Q: What does DFT (r2SCAN) give for natrolite (Na$_2$Al$_2$Si$_3$O$_{10}$·2H$_2$O)?
A: The Fröhlich coupling constant α for electrons is 2.56, the E$_b$ (electron polaron) is 191 meV, the m*$_{pol}$ (electron) is 0.87 m_0 and the average longitudinal optical (LO) phonon energy is 72 meV.

Q: What does DFT (r2SCAN) give for rhombohedral LaAlO3 (R-3c)?
A: The Fröhlich coupling constant α for electrons is 2.34, the E$_b$ (electron polaron) is 169 meV, the m*$_{pol}$ (electron) is 1.2 m_0, the Fröhlich coupling constant α for holes is 3.83, the polaron binding energy E$_p$ (holes) is 283 meV and the polaron effective mass m$_p$* (holes) is 5.6 m_0.

Task: estimate the r2SCAN+rVV10 and r2SCAN result for MgCd$_3$S$_4$ (P$\bar{4}$3m, no. 215).
Answer: Fröhlich coupling constant α for electrons 0.664, E$_b$ (electron polaron) 26 meV, m*$_{pol}$ (electron) 0.22 m_0, Fröhlich coupling constant α for holes 1.52, polaron binding energy E$_p$ (holes) 60 meV and polaron effective mass m$_p$* (holes) 1.5 m_0

Q: What does DFT (r2SCAN) give for Cu$_4$SnP$_{10}$ (R3m, no. 160)?
A: The Fröhlich coupling constant α for electrons is 0.112, the E$_b$ (electron polaron) is 1.4 meV, the m*$_{pol}$ (electron) is 0.21 m_0, the Fröhlich coupling constant α for holes is 0.157, the polaron binding energy E$_p$ (holes) is 2.0 meV and the polaron effective mass m$_p$* (holes) is 0.42 m_0.

Task: estimate the r2SCAN+rVV10 and r2SCAN result for CdZn$_3$Se$_4$ (Amm2, no. 38).
Answer: Fröhlich coupling constant α for electrons 0.375, E$_b$ (electron polaron) 11 meV, m*$_{pol}$ (electron) 0.12 m_0, Fröhlich coupling constant α for holes 0.800, polaron binding energy E$_p$ (holes) 24 meV and average longitudinal optical (LO) phonon energy 29 meV

Q: What does DFT (r2SCAN) give for Y(SeO3)F (P21/m)?
A: The Fröhlich coupling constant α for electrons is 5.25, the E$_b$ (electron polaron) is 309 meV, the Fröhlich coupling constant α for holes is 6.82 and the average longitudinal optical (LO) phonon energy is 54 meV.

Q: What does DFT (r2SCAN) give for alpha-barium hexafluorozirconate?
A: The Fröhlich coupling constant α for electrons is 13.5 and the average longitudinal optical (LO) phonon energy is 40 meV.

Task: estimate the r2SCAN+rVV10 and r2SCAN result for BiIn$_2$S$_4$ (P4/nnc, no. 126).
Answer: Fröhlich coupling constant α for electrons 1.24, E$_b$ (electron polaron) 36 meV, m*$_{pol}$ (electron) 0.51 m_0, Fröhlich coupling constant α for holes 2.58, polaron binding energy E$_p$ (holes) 77 meV and average longitudinal optical (LO) phonon energy 29 meV

Q: What does r2SCAN+rVV10 and r2SCAN give for AgCuIn$_2$Te$_4$ (I$\bar{4}$, no. 82)?
A: The Fröhlich coupling constant α for electrons is 0.095, the E$_b$ (electron polaron) is 1.9 meV, the m*$_{pol}$ (electron) is 0.054 m_0, the Fröhlich coupling constant α for holes is 0.277 and the polaron binding energy E$_p$ (holes) is 5.6 meV.

Q: What does DFT (r2SCAN) give for LiAlSiO$_4$·H$_2$O (Pna2$_1$, no. 33)?
A: The Fröhlich coupling constant α for electrons is 2.83, the E$_b$ (electron polaron) is 202 meV, the m*$_{pol}$ (electron) is 0.92 m_0, the Fröhlich coupling constant α for holes is 9.98 and the average longitudinal optical (LO) phonon energy is 68 meV.

Task: estimate the DFT (r2SCAN) result for dolomite-type SrMg(CO$_3$)$_2$.
Answer: Fröhlich coupling constant α for electrons 6.29, Fröhlich coupling constant α for holes 11.9 and average longitudinal optical (LO) phonon energy 48 meV

Q: What does DFT (r2SCAN) give for barium carbide (C2/c, no. 15)?
A: The Fröhlich coupling constant α for electrons is 2.85, the E$_b$ (electron polaron) is 113 meV, the m*$_{pol}$ (electron) is 1.1 m_0, the Fröhlich coupling constant α for holes is 7.89 and the average longitudinal optical (LO) phonon energy is 38 meV.

Q: What does r2SCAN+rVV10 and r2SCAN give for GaCl2 (Pnna)?
A: The Fröhlich coupling constant α for electrons is 6.45 and the average longitudinal optical (LO) phonon energy is 18 meV.

Task: estimate the DFT (r2SCAN) result for pyrite platinum diphosphide.
Answer: Fröhlich coupling constant α for electrons 0.077, E$_b$ (electron polaron) 3.1 meV, m*$_{pol}$ (electron) 0.27 m_0, Fröhlich coupling constant α for holes 0.073, polaron binding energy E$_p$ (holes) 2.9 meV and polaron effective mass m$_p$* (holes) 0.23 m_0

Q: What does DFT (r2SCAN) give for K2NiF4-type Ba$_2$ZrO$_4$?
A: The Fröhlich coupling constant α for electrons is 2.77, the E$_b$ (electron polaron) is 174 meV, the Fröhlich coupling constant α for holes is 4.58, the polaron binding energy E$_p$ (holes) is 293 meV and the average longitudinal optical (LO) phonon energy is 60 meV.

Task: estimate the r2SCAN+rVV10 and r2SCAN result for tin sesquioxide (C2/m, no. 12).
Answer: Fröhlich coupling constant α for electrons 0.865, E$_b$ (electron polaron) 57 meV, m*$_{pol}$ (electron) 0.44 m_0, Fröhlich coupling constant α for holes 1.60, polaron binding energy E$_p$ (holes) 106 meV and polaron effective mass m$_p$* (holes) 1.5 m_0